Computed values

crystal  symmetry  theory  result
Ag2Br9CaCs3  P-3m1, trigonal  r2SCAN+rVV10  ρλ figure of merit along the worst transport axis 232 ×10⁻¹⁶ Ω m²
Sc3Zr2S8  C2/m  r²SCAN  ρλ figure of merit along the worst transport axis 161 ×10⁻¹⁶ Ω m²
AgZnIn2  Amm2  r²SCAN  ρλ figure of merit along the worst transport axis 12.5 ×10⁻¹⁶ Ω m²
Ca5InGa2  I4/mcm  r²SCAN  ρλ figure of merit along the worst transport axis 36.5 ×10⁻¹⁶ Ω m²
Pb3Sr5  I4/mcm, tetragonal  r²SCAN  ρλ figure of merit along the worst transport axis 298 ×10⁻¹⁶ Ω m²
Ta3V2Mo  Cmmm  r²SCAN  ρλ figure of merit along the worst transport axis 21.2 ×10⁻¹⁶ Ω m²
Ba2Si7Sr3  P-62m, hexagonal  r²SCAN  ρλ figure of merit along the worst transport axis 302 ×10⁻¹⁶ Ω m²
CaIrY3  P21/m, monoclinic  r²SCAN  ρλ figure of merit along the worst transport axis 50.8 ×10⁻¹⁶ Ω m²; current spin polarization 14 %
C5OZr6  C2/m, monoclinic  r²SCAN  ρλ figure of merit along the worst transport axis 18.1 ×10⁻¹⁶ Ω m²
B2Mn2Si  Cmmm, orthorhombic  r²SCAN  ρλ figure of merit along the worst transport axis 31.6 ×10⁻¹⁶ Ω m²
KNa6Au4  P-6m2  r²SCAN  ρλ figure of merit along the worst transport axis 26.3 ×10⁻¹⁶ Ω m²
ReIr3  P63/mmc  r²SCAN  ρλ figure of merit along the worst transport axis 7.91 ×10⁻¹⁶ Ω m²
CaGe2Ru  P21/m, monoclinic  r²SCAN  ρλ figure of merit along the worst transport axis 29.7 ×10⁻¹⁶ Ω m²
PdS2Sc6Se3  C2/m, monoclinic  r²SCAN  ρλ figure of merit along the worst transport axis 39.5 ×10⁻¹⁶ Ω m²
TaVCoPt  Pmmm  r²SCAN  ρλ figure of merit along the worst transport axis 18.4 ×10⁻¹⁶ Ω m²
Mn2NiRh9  P4/mmm, tetragonal  r²SCAN  ρλ figure of merit along the worst transport axis 12.5 ×10⁻¹⁶ Ω m²; current spin polarization 11 %
Sc3ZnAl3  Imm2  r²SCAN  ρλ figure of merit along the worst transport axis 27.2 ×10⁻¹⁶ Ω m²; current spin polarization 10 %
NiSnS  Pca21  r²SCAN  ρλ figure of merit along the worst transport axis 264 ×10⁻¹⁶ Ω m²
Hf3Rh5  Pbam  r²SCAN  ρλ figure of merit along the worst transport axis 25.6 ×10⁻¹⁶ Ω m²
NbSc6Te2  P-62m, hexagonal  r²SCAN  ρλ figure of merit along the worst transport axis 35.5 ×10⁻¹⁶ Ω m²
Mg2NiRuSb2  Ibam, orthorhombic  r²SCAN  ρλ figure of merit along the worst transport axis 26.2 ×10⁻¹⁶ Ω m²
TiTaB  Cmcm  r²SCAN  ρλ figure of merit along the worst transport axis 23.3 ×10⁻¹⁶ Ω m²; current spin polarization 21 %
CeMgSn2  I-42m, tetragonal  r²SCAN  ρλ figure of merit along the worst transport axis 87.6 ×10⁻¹⁶ Ω m²; current spin polarization 20 %
La3SeS2  P-3m1  r2SCAN+rVV10  ρλ figure of merit along the worst transport axis 15.1 ×10⁻¹⁶ Ω m²
CaIn6Ni  P4/mmm, tetragonal  r²SCAN  ρλ figure of merit along the worst transport axis 19.0 ×10⁻¹⁶ Ω m²
Au2In4Sr3  C2/m, monoclinic  r²SCAN  ρλ figure of merit along the worst transport axis 45.7 ×10⁻¹⁶ Ω m²
AgMg5Rh  P4/mmm, tetragonal  r²SCAN  ρλ figure of merit along the worst transport axis 14.7 ×10⁻¹⁶ Ω m²
Bi4In4Sr3  Immm, orthorhombic  r2SCAN+rVV10  ρλ figure of merit along the worst transport axis 57.7 ×10⁻¹⁶ Ω m²
ordered Ba0.5Ca1.5Ni  C2/m, monoclinic  r2SCAN+rVV10  ρλ figure of merit along the worst transport axis 39.5 ×10⁻¹⁶ Ω m²; current spin polarization 2 %
Ge4Ni4Sc2Zr  Immm, orthorhombic  r²SCAN  ρλ figure of merit along the worst transport axis 28.8 ×10⁻¹⁶ Ω m²
Ba2Mg3InGe4  P-4m2  r²SCAN  ρλ figure of merit along the worst transport axis 334 ×10⁻¹⁶ Ω m²
Cu4Lu3Si4  Immm, orthorhombic  r²SCAN  ρλ figure of merit along the worst transport axis 46.7 ×10⁻¹⁶ Ω m²